crystal; method; remark; electron barrier [eV]; hole barrier [eV]
monoclinic Al₂O₃(100) covered by bcc Mo(100); r2SCAN+rVV10 with HSE06 band edges; this method failed a lab check: a barrier's change between two metals on one substrate; 1.72; 4.91
Ba/Ga₂AsP(001) interface; r2SCAN with HSE06 band edges; "this method failed a lab check: a barrier's change between two contacts on one III–V crystal; this method failed a lab check: a barrier's change between two nitrides or other such compounds on Si or Ge"; 1.11; 0.701